DFT results

1. HfRh0.233Co0.767 [No. 221], statistically disordered mixed crystal: DFT (r2SCAN) mean magnitude of ms(Hf) inside atomic spheres 0.11 Bohr magnetons, mean magnitude of ms(Co) inside atomic spheres 1.52 Bohr magnetons, mean magnitude of ms(Rh) inside atomic spheres 0.32 Bohr magnetons
2. Gd0.5Y1.5WO6 [No. 19], statistically disordered mixed crystal: DFT (r2SCAN) mean magnitude of ms(Gd) inside atomic spheres 6.86 Bohr magnetons
3. GdTi0.75Fe0.25O3 [No. 62], statistically disordered mixed crystal: r2SCAN+U mean magnitude of ms(Gd) inside atomic spheres 6.84 Bohr magnetons, mean magnitude of ms(Ti) inside atomic spheres 0.45 Bohr magnetons, mean magnitude of ms(Fe) inside atomic spheres 3.41 Bohr magnetons
4. BaMo0.5Nb0.5O3 [Pm-3m], random alloy: r2SCAN+U mean magnitude of ms(Nb) inside atomic spheres 0.06 Bohr magnetons, mean magnitude of ms(Mo) inside atomic spheres 1.48 Bohr magnetons